Calculated properties

At the PET-OMat-S+D3(BJ) (machine-learned potential) level, Mg₂ZnO₃ (P3̄m1, no. 164) shows a volume of the unit cell of 57.28 Å³ and a number of atoms in the cell of 6.

At the PBE level, Al₃P₂As (I4̄m2, no. 119) shows a conventional cell volume of 261.3 Å³ and a number of atoms in the cell of 12.

According to r2SCAN+rVV10, AlSi₂Bi (Pm, no. 6) has a conventional cell volume of 1840 Å³ and a number of formula units Z of 20.

According to SCAN+rVV10, SrMn₂Sn₂ (I4/mmm, no. 139) has a unit cell volume (Z = 2) of 242.4 Å³.

At the r2SCAN level, CrZr₃₀TiO₁₅N₃₃ (P1, no. 1) shows a conventional cell volume of 1034 Å³ and a number of formula units Z of 1.

According to r2SCAN, YPd₂Ga (Fm3̄m, no. 225) has a conventional cell volume of 284.8 Å³ and a number of formula units Z of 4.

According to MACE-MPA-0 (machine-learned potential), CdIn₂S₄ (I4̄, no. 82) has a unit cell volume (Z = 2) of 377.6 Å³.

At the r2SCAN+rVV10 level, GaF3 (P6322) shows a volume of the conventional unit cell (Z = 2) of 85.28 Å³.

At the r2SCAN level, SrPb₂Te₃ (P3̄m1, no. 164) shows a volume of the unit cell (6 atoms) of 216.0 Å³.

According to r2SCAN, TiNi6Pt4ZnAl8 (P-6m2) has a cell volume (20 atoms) of 266.8 Å³ and a volume per atom of 13.34 Å³.

According to rVV10, Tl2TeBr6 (P4/mnc) has a volume of the unit cell (18 atoms) of 598.5 Å³.

At the rev-vdW-DF2 level, MoRh2 (Immm) shows a volume of the conventional unit cell of 86.57 Å³ and a number of atoms in the cell of 6.